Calculations on a (011̄2) slab of kutnahorite (C₂CaMnO₆) (terminated by a half layer of O over a half layer of C₂O₂, a half layer of O and CaMn) with r2SCAN+U yield a sphere-integrated magnetic moment of the topmost manganese atoms of 4.18 μ_B.

Calculations on a (0001) slab of rhombohedral F₆NiRu (R3̄) (terminated by a half layer of Ni over 3 F) with r2SCAN+U yield a sphere-integrated magnetic moment of the topmost nickel atoms of 1.72 μ_B and a sphere-integrated magnetic moment of the topmost ruthenium atoms of 1.07 μ_B.

With r2SCAN+U, we obtain for a (100) slab of triclinic AgFeO₇V₂ (P1̄) (terminated by O over O and AgFe) a sphere-integrated magnetic moment of the topmost iron atoms of 3.78 μ_B.

Calculations on a (118) slab of tetragonal Mn₃O₂Sb₂Sr₂ (I4/mmm) (terminated by a half layer of Mn over SrSb) with r²SCAN yield a sphere-integrated magnetic moment of the topmost manganese atoms of 3.87 μ_B.

Calculations on the (011) surface of Co2(SeO3)F2 (Pnma) (ending in O over Se) with r2SCAN+U yield a sphere-integrated magnetic moment of the topmost cobalt atoms of 2.56 μ_B.

With r²SCAN, we obtain for a (101) slab of tetragonal Ba₃O₇Sc₂ (I4/mmm) (terminated by a half layer of Ba over O, Ba and O) a sphere-integrated magnetic moment of the topmost oxygen atoms of 0.58 μ_B.

With r²SCAN, we obtain for a (110) slab of cubic Co₂GeLi (Fm3̄m) (terminated by Co2GeLi over Co2GeLi) a sphere-integrated magnetic moment of the topmost cobalt atoms of 1.39 μ_B.

With r²SCAN, we obtain for a (131) slab of monoclinic CrMg₅S₆ (C2/m) (terminated by CrMg5S6 over CrMg5S6) a sphere-integrated magnetic moment of the topmost chromium atoms of 3.49 μ_B.

With r²SCAN, we obtain for a (110) slab of tetragonal CFeMgY₂ (P4/mmm) (terminated by a half layer of Y over MgFeC) a sphere-integrated magnetic moment of the topmost iron atoms of 2.17 μ_B.

With r²SCAN, we obtain for a (211) slab of tetragonal CrSi₃Ti₄ (I4/mcm) (terminated by Ti over 2 Ti) a sphere-integrated magnetic moment of the topmost chromium atoms of 3.09 μ_B.

With r²SCAN, we obtain for the (10-12) surface of NiPtIrO6 (P-31c) (ending in 2 O over 2 O and PtIr) a sphere-integrated magnetic moment of the topmost iridium atoms of 0.25 μ_B and a sphere-integrated magnetic moment of the topmost nickel atoms of 1.52 μ_B.

With r²SCAN, we obtain for the (0001) surface of Ba6PtRu2O12Cl2 (P-3m1) (ending in Cl over Ba) a sphere-integrated magnetic moment of the topmost ruthenium atoms of 1.42 μ_B.

With r2SCAN+U, we obtain for a (010) slab of monoclinic BaF₇MgMn (P2₁/c) (terminated by F over F (out of 3 F), 2 F (out of 3 F) and Mg) a sphere-integrated magnetic moment of the topmost manganese atoms of 3.15 μ_B.

With r²SCAN, we obtain for the (110) surface of CeSn3 (Pm-3m) (ending in half a plane of CeSn over 2 Sn) a sphere-integrated magnetic moment of the topmost cerium atoms of 1.09 μ_B.

Calculations on a (001) slab of monoclinic Ca₂FeN₂ (C2/m) (terminated by Ca over N) with r²SCAN yield a sphere-integrated magnetic moment of the topmost iron atoms of 2.64 μ_B.

Calculations on a (001) slab of tetragonal Al₃Fe₄Ge (P4/mmm) (terminated by a half layer of Ge over Fe) with r²SCAN yield a sphere-integrated magnetic moment of the topmost iron atoms of 2.66 μ_B.

With r²SCAN, we obtain for a (110) slab of cubic IrNi₇ (Fm3̄m) (terminated by a half layer of Ni over Ni₃Ir) a sphere-integrated magnetic moment of the topmost nickel atoms of 0.91 μ_B and a sphere-integrated magnetic moment of the topmost iridium atoms of 0.78 μ_B.

Calculations on the (010) surface of Mn3B (Cmcm) (ending in Mn over 2 Mn) with r²SCAN yield a sphere-integrated magnetic moment of the topmost manganese atoms of 3.52 μ_B.

Calculations on a (101) slab of tetragonal B₂Fe₅Si (I4/mcm) (terminated by a half layer of Si over Fe) with r²SCAN yield a sphere-integrated magnetic moment of the topmost iron atoms of 2.73 μ_B.

With r2SCAN+U, we obtain for a (010) slab of orthorhombic La₃MoO₇ (P2₁2₁2₁) (terminated by 2 O (out of 3 O) over a half layer of La₂Mo₂, O (out of 3 O), O, La₄O₆, O, 3 O and La₂Mo₂) a sphere-integrated magnetic moment of the topmost molybdenum atoms of 0.44 μ_B.